crystal & space group & functional & r2SCAN electron-phonon resistivity at 300 K in the lowest-resistivity direction [μΩ·cm] & resistivity anisotropy ρ_max/ρ_min (r2SCAN) & phonon contribution to the resistivity at 77 K (Ziman formula, r2SCAN meta-GGA) [μΩ·cm] & phonon-limited temperature coefficient of resistivity α (r2SCAN, 300 K) [% per K] & r2SCAN Drude scattering time τ at 300 K [fs] & plasma energy ħω_p (r2SCAN) [eV] \\
\hline
HfTi3OsIr3Sb4 & R3m, #160 & DFT-r2SCAN & 69.31 & 1.15 & 9.22 & 0.376 & 13.7 & 2.22 \\